Computed values

| crystal | space group | functional | result |
|---|---|---|---|
| Sc3Cu4Ge2Si2 | Immm | r²SCAN | energy above hull 0.0 meV/atom; cohesive energy 4.72 eV/atom; states at Fermi level 0.18 per eV per atom; unenhanced Sommerfeld coefficient 4.6 mJ/(mol K²); density 5.84 g/cm³ |
| TiAg2Al | Fm-3m | PBEsol+DMFT | electronic heat capacity coefficient γ 6.068 mJ/(mol K²) |